According to r²SCAN, Cd6SSeTe4 (Cm, monoclinic) has a speed of sound (shear waves, polycrystal) of 1.386 km s⁻¹ and a Debye temperature ΘD from the average sound velocity of 144.3 K.